SnBa2 (space group Pnma) | r2SCAN + SOC (remark: The undoped crystal's own electrons and holes change the coefficient by 10 μV/K or more up to 10¹⁹ per cm³ at 600 K and up to 10²⁰ at 900 K, and the second set's often at heavier doping and lower temperature too. Those values, of which some even have their sign reversed, hang on the gap, and on giving electrons and holes the same relaxation time. r2SCAN usually makes a gap too narrow. HSE06 gives these bands a gap of 0.38 eV) | σaa/τ at zero doping and T = 300 K: 0.0054 ×10¹⁸ per Ω m s | σaa/τ at zero doping and T = 600 K: 0.16 ×10¹⁸ per Ω m s | σaa/τ at zero doping and T = 900 K: 0.72 ×10¹⁸ per Ω m s | b-axis electrical conductivity per relaxation time σ/τ of the undoped material at 300 K: 0.022 ×10¹⁸ per Ω m s | b-axis electrical conductivity per relaxation time σ/τ of the undoped material at 600 K: 0.54 ×10¹⁸ per Ω m s | b-axis electrical conductivity per relaxation time σ/τ of the undoped material at 900 K: 1.9 ×10¹⁸ per Ω m s